With PBE, we obtain for Ca$_{2}$TiSiO$_{6}$ in P4/mmm a unit-cell volume (Z = 1) of 105.9 Å³.
Calculations on the Nb-Cu-Ag compound Nb$_{2}$Cu$_{3}$Ag in P-6m2 with HSE06 yield a unit-cell volume of 87.28 Å³ and a number of formula units Z of 1.
Calculations on In$_{5}$GaAsPSb$_{4}$ in Cm with r2SCAN yield a unit-cell volume of 750.7 Å³ and a number of atoms in the cell of 24.
Calculations on the Hf-Ru-Ga compound HfRu$_{2}$Ga in Immm with r2SCAN yield a unit-cell volume (8 atoms) of 121.2 Å³.
Calculations on Pb2SnS3 in Pmmn with SOGGA yield a unit-cell volume (12 atoms) of 295.1 Å³.
With WC, we obtain for the yttrium palladium telluride YPd$_{5}$Te in P4/mmm a unit-cell volume (Z = 1) of 126.6 Å³.
With WC, we obtain for zinc-blende magnesium selenide in F-43m a unit-cell volume (8 atoms) of 209.6 Å³.
Calculations on Al$_{4}$S$_{4}$BrClI$_{2}$ in P1 with HSE06+D3(BJ) yield a unit-cell volume (12 atoms) of 317.1 Å³.